Formula  Symmetry  Theory  Result
Ba<sub>2</sub>ZnSb<sub>2</sub>  Ibam  HSEsol  unit-cell volume 697.4 Å³; number of formula units Z 4
CaFe2Ge2  C2/m  DFT-r2SCAN  unit-cell volume 171.5 Å³; number of atoms in the cell 10